{"formula": "Fe3Ni4H", "sg": "I4/mmm", "xc": "r2SCAN meta-GGA", "unit cell volume (16 atoms) [Å³]": 159.0, "volume per atom [Å³]": 9.940}
{"formula": "TlGaTe2", "sg": "I4/mcm", "xc": "MACE-MPA-0 (machine-learned potential)", "unit cell volume (Z = 4) [Å³]": 521.7}
{"formula": "K4Ru2OBr10", "sg": "I4/mmm", "xc": "r²SCAN+rVV10", "unit cell volume [Å³]": 973.4, "number of atoms in the cell": 34}
{"formula": "LaMgGe", "sg": "I4_1md", "xc": "PET-OMat-S (machine-learned potential)", "unit cell volume (12 atoms) [Å³]": 312.5, "volume per atom [Å³]": 26.04}
{"formula": "Rh7Pd", "sg": "Fm-3m", "xc": "r2SCAN meta-GGA", "unit cell volume [Å³]": 443.5, "number of formula units Z": 4}
{"formula": "Sn6Si5Ge", "sg": "Cm", "xc": "r2SCAN meta-GGA", "unit cell volume (Z = 2) [Å³]": 654.3}
{"formula": "InOF", "sg": "Fddd", "xc": "HSE06 hybrid DFT", "unit cell volume (48 atoms) [Å³]": 605.3}
{"formula": "MnZn3Se4", "sg": "P-43m", "xc": "HSE06 hybrid DFT", "unit cell volume [Å³]": 195.2, "number of atoms in the cell": 8}
{"formula": "Y3Ni4Si4", "sg": "Immm", "xc": "DFT (PBEsol)", "unit cell volume (Z = 2) [Å³]": 341.4, "volume per atom [Å³]": 15.52}
{"formula": "Al5P3As2", "sg": "C2", "xc": "GFN1-xTB (tight binding)", "unit cell volume [Å³]": 428.7, "number of formula units Z": 2}
{"formula": "ScVZn2", "sg": "P4/mmm", "xc": "MACE-MPA-0 (machine-learned potential)", "unit cell volume [Å³]": 65.11, "number of atoms in the cell": 4, "volume per atom [Å³]": 16.28}
{"formula": "Co2NiAl2", "sg": "R3m", "xc": "DFT (PBEsol)", "unit cell volume (hexagonal axes, Z = 3) [Å³]": 170.5, "volume per atom [Å³]": 11.36}
{"formula": "NdScO3", "sg": "Pnma", "xc": "r²SCANh", "unit cell volume [Å³]": 258.2, "number of atoms in the cell": 20}
{"formula": "EuBi2O4At", "sg": "P4/mmm", "xc": "r2SCAN meta-GGA", "unit cell volume (8 atoms) [Å³]": 155.3}
{"formula": "PbNi(SeO3)2", "sg": "Cmc2_1", "xc": "DFT (PBE)", "unit cell volume (40 atoms) [Å³]": 603.2}
{"formula": "Al2NbC3", "sg": "Immm", "xc": "DFT (PBE)", "unit cell volume (Z = 2) [Å³]": 124.3}
{"formula": "TaMoN2", "sg": "Pmmn", "xc": "r2SCAN meta-GGA", "unit cell volume [Å³]": 82.72, "number of atoms in the cell": 8}
{"formula": "Sn4WSiO9", "sg": "I-4", "xc": "r2SCAN meta-GGA", "unit cell volume (Z = 2) [Å³]": 599.4}
{"formula": "Ca3Lu3As2PS3", "sg": "Cm", "xc": "PET-MAD-S 1.6 (machine-learned potential)", "unit cell volume [Å³]": 548.9, "number of formula units Z": 2, "volume per atom [Å³]": 22.87}
{"formula": "Cs2LiSb", "sg": "Cmcm", "xc": "PET-OMat-S (machine-learned potential)", "unit cell volume (16 atoms) [Å³]": 716.2}
{"formula": "Be3Mg3SeTe5", "sg": "P3m1", "xc": "SCAN+rVV10", "unit cell volume (Z = 1) [Å³]": 317.7}
{"formula": "NaSr2Pb2B3N6", "sg": "Fmmm", "xc": "HISS", "unit cell volume (Z = 4) [Å³]": 853.8}
{"formula": "dhcp La", "sg": "P63/mmc", "xc": "HSE06 hybrid DFT", "unit cell volume (4 atoms) [Å³]": 154.6, "volume per atom [Å³]": 38.65}
{"formula": "As2Te3", "sg": "C2/m", "xc": "revPBE+D3(BJ)", "unit cell volume [Å³]": 536.9, "number of atoms in the cell": 20, "volume per atom [Å³]": 26.85}
{"formula": "Sc5Co4In", "sg": "P4/mmm", "xc": "DFT-LDA", "remark": "doubtful", "unit cell volume [Å³]": 153.8, "number of formula units Z": 1}
{"formula": "Li3In(BO3)2", "sg": "P2_1/c", "xc": "r2SCAN meta-GGA", "unit cell volume [Å³]": 466.6, "number of atoms in the cell": 48}
{"formula": "NaRbTe", "sg": "P-62m", "xc": "N12", "unit cell volume [Å³]": 362.2, "number of formula units Z": 3}
{"formula": "SiSSe", "sg": "I-4m2", "xc": "r²SCAN+D3(BJ)", "unit cell volume (24 atoms) [Å³]": 550.6}
{"formula": "SiGe5N8", "sg": "Pm", "xc": "DFT (PBEsol)", "unit cell volume [Å³]": 170.8, "number of formula units Z": 1}
{"formula": "2H-CuGaO2", "sg": "P6_3/mmc", "xc": "DFT (PBEsol)", "unit cell volume [Å³]": 87.53, "number of atoms in the cell": 8}
{"formula": "SrPbZr2Se6", "sg": "Pmn2_1", "xc": "DFT (PBEsol)", "unit cell volume [Å³]": 499.6, "number of atoms in the cell": 20, "volume per atom [Å³]": 24.98}
{"formula": "Ta5Nb3N8", "sg": "Amm2", "xc": "TM", "unit cell volume [Å³]": 339.3, "number of atoms in the cell": 32}